r²SCAN+rVV10 gives Sr2PdO3 in Immm a magnetic moment of 0.00 μB per formula unit. DFT (LDA) gives the Fe-Co-Ni compound FeCoNi6 in P4/mmm, #123 a magnetic moment of 7.91 μB per formula unit. r²SCAN+rVV10 predicts that LaMgInTe4 in I-4 has a magnetic moment of 0.00 μB per formula unit. DFT (r2SCAN) predicts that LiRe2O2F6 in C2, #5 has a magnetic moment of 0.00 μB per formula unit. DFT (r2SCAN) gives Pd3InGa2 in P6/mmm a magnetic moment of 0.00 μB per formula unit. HSEsol gives lead titanium oxide (PbTi2O6) in Pbcn, #60 a magnetic moment of 0.00 μB per formula unit. DFT (PBE) predicts that Cs3GdBr2Cl4 in C2/c, #15 has a magnetic moment of 7.0 μB per formula unit. DFT (r2SCAN) gives Cs8Cd7FeIn8F48 in Cm, #8 (remark: the magnetic order is undecided) a magnetic moment of 4.02 μB per formula unit. DFT (r2SCAN) predicts that Ta4MoFe in P4/mmm has a magnetic moment of 0.00 μB per formula unit. DFT (r2SCAN) gives the Mn-Al-Pd compound MnAl2Pd9 in P-3m1, #164 (remark: another spin order may be lower) a magnetic moment of 4.61 μB per formula unit. r²SCAN+U predicts that nickel gallium oxide (NiGaO3) in R3m, #160 has a magnetic moment of 1.0 μB per formula unit. hybrid DFT (HSE06) predicts that magnesium zinc selenide (MgZn2Se3) in Cc, #9 has a magnetic moment of 0.00 μB per formula unit.